amorphous Co78Ta11C6Mo5 was studied in r2SCAN (remark: a learned potential made the glass), where its specific heat capacity in the harmonic approximation at 100 K equals 0.194 J/(g K), its specific heat capacity in the harmonic approximation at 150 K equals 0.256 J/(g K), its specific heat capacity in the harmonic approximation at 200 K equals 0.289 J/(g K), its specific heat capacity in the harmonic approximation at 250 K equals 0.307 J/(g K), its specific heat capacity in the harmonic approximation at room temperature equals 0.318 J/(g K) and its specific heat capacity in the harmonic approximation at 400 K equals 0.331 J/(g K).

Within PBEsol+DMFT, tetragonal BFe5Ge2 [I4/mcm] ((100) biaxial strain, ε = +1%) is found to have a maximum long-time d-shell magnetic moment in the paramagnetic phase of 1.309 μ_B, a highest instantaneous on-site magnetic moment of the d electrons of 2.084 μ_B and a mass enhancement m*/m of 2.513.

CsRb3K2As2 [P3m1] (+1% uniaxial strain along [0001]) was studied in HSE06, where its calculated bandgap equals 0.51 eV.

Within HSE06, tetragonal ordered Hf0.75Zr0.25O2 [I-42m] is found to have a ΔEf of -3.58 eV atom⁻¹.

orthorhombic Au2O10Se3 [Cmc2_1] was studied in r2SCAN and r2SCAN+rVV10 (remark: signs depend on the cell's orientation), where its electronic contribution to the Pockels coefficient r33 equals 0.42 pm/V, its electronic contribution to the Pockels coefficient r13 equals -0.71 pm/V, its electronic contribution to the Pockels coefficient r23 equals -0.35 pm/V, its electronic contribution to the Pockels coefficient r42 equals -0.56 pm/V and its electronic contribution to the Pockels coefficient r51 equals -0.88 pm/V.

Within HSE06, a Ni-on-Ca antisite defect in rhombohedral Ca4NiO6 [R-3c] (6a site at (0, 0, 0.25)) (remark: further charges may be stable) is found to have a transition level ε(+2/+1) measured from the VBM of 0.24 eV and a transition level ε(+2/+1) measured down from the CBM of 2.80 eV.

InHSe [P-1] was studied in BEEF-vdW, where its ΔEf equals -0.35 eV atom⁻¹.

orthorhombic PbSi7 [Cmm2] was studied in SCAN+rVV10, where its volume equals 23.0 Å^3/atom.

The (310) surface of SnI2Cl2 [C2/c] was studied in r2SCAN+rVV10, where its surface energy equals 0.12 J/m^2.

Within r2SCAN, rock-salt scandium arsenide (ISPIN = 1) is found to have a shear elastic modulus of 61.4 GPa and a modulus of elasticity of 151 GPa.

the tetragonal B2Co2La(0 0 1) surface [I4/mmm] (top layer half a plane of La, then B) was studied in r2SCAN, where its workfunction equals 1.94 eV.

Within SevenNet-l3i5 (machine-learned potential), orthorhombic CoHf2Zr [Cmc2_1] is found to have a ΔEf of -0.26 eV atom⁻¹.

Within r2SCAN, monoclinic AgBiCuF6 [C2/c] is found to have a pressure derivative of the band gap of -35.3 meV/GPa, a calculated V(dE_g/dV) of 1.10 eV, a calculated direct-gap volume deformation potential aV of 1.02 eV, a normalized volume derivative of the magnetic moment, (V/M)(dM/dV) of 0.11 and a K of 31.2 GPa.

La5P4S [Immm] was studied in r2SCAN+rVV10, where its dNN(La–P) equals 2.95 Å and its dNN(La–S) equals 3.00 Å.

orthorhombic Al5Co6Si [Cmmm] was studied in r2SCAN (remark: metallic, and in good metals electrons carry most of the heat), where its K/μ equals 1.50, its P-wave velocity VP equals 7.56 km s⁻¹, its speed of sound (transverse waves) equals 4.49 km s⁻¹, its Debye velocity equals 4.97 km s⁻¹, its characteristic Debye temperature Θ equals 662 K and its amorphous limit of the lattice thermal conductivity equals 1.8 W m-1 K-1.

C49-TiSi2(021)/Si(110) interface with S substituted for Si (1.19×10¹⁴ cm⁻²) was studied in r2SCAN (remark: another sort of site lies lower; the contact is strongly strained; an idealized interface; this method failed its lab check), where its dopant segregation energy (interface minus Si bulk) equals -2.34 eV, its segregation energy from bulk C49-TiSi2 equals -1.37 eV and its E_bulk(impurity in C49-TiSi2) − E_bulk(impurity in Si) equals -0.98 eV.

Within r2SCAN, monoclinic In7Pt4Sr3 [C2/m] is found to have a ρλ product along the least favorable axis of 34.5 ×10⁻¹⁶ Ω m².

monoclinic Ag2AlAu [C2/m] was studied in r2SCAN, where its dNN(Ag–Al) equals 2.72 Å and its dNN(Au–Al) equals 2.77 Å.

Within LDA, trigonal ordered Mg0.5Zn0.5Se [P3m1] is found to have a ΔEf of -0.92 eV atom⁻¹.

rhombohedral F6NaRb2V [R-3m] was studied in r2SCAN+U, where its average atomic basin volume of rubidium from Bader analysis equals 23.5 Å^3, its average atomic basin volume of sodium from Bader analysis equals 7.8 Å^3, its average atomic basin volume of vanadium from Bader analysis equals 7.6 Å^3 and its average atomic basin volume of fluorine from Bader analysis equals 14.7 Å^3.

Within r2SCAN, hexagonal Ca3In3PtSi2 [P-62m] is found to have a N(EF) of 0.26 per eV per atom.

Within r2SCAN, monoclinic Mg3Rh2Sr4 [C2/m] is found to have a C_abs/V of a small sphere in water (400–700 nm) of 31 μm²/μm³ and a C_abs/V of a small sphere in water (700–1350 nm) of 8.0 μm²/μm³.

Within r2SCAN, monoclinic Al8CuRh2 [C2/m] is found to have an ε′(633 nm) of 0.66 and an imaginary relative permittivity (2nk) at 633 nm of 24.

Within HSE06+SOC, holes in GaNbO4 [Pnc2] is found to have a maximum PF/τ at room temperature of 15 ×10¹⁰ W/(m K² s), a maximum PF/τ at 600 K of 27 ×10¹⁰ W/(m K² s) and a maximum PF/τ at 900 K of 37 ×10¹⁰ W/(m K² s).